First-principles data

CaHfTi$_2$O$_7$ [P-1] by r2SCAN => mean Bader atomic volume of calcium 11.3 Å3, mean Bader atomic volume of hafnium 10.0 Å3, mean Bader atomic volume of titanium 7.0 Å3, mean Bader atomic volume of oxygen 13.0 Å3
Ce$_2$H$_2$ICl$_3$ [P3m1] by r²SCAN+rVV10 => elastic stiffness constant C$_{11}$ 90.6 GPa, elastic stiffness constant C$_{12}$ 24.8 GPa, elastic stiffness constant C$_{13}$ 8.4 GPa, elastic stiffness constant C$_{33}$ 25.8 GPa, elastic stiffness constant C$_{44}$ 7.3 GPa, elastic stiffness constant C$_{14}$ -0.2 GPa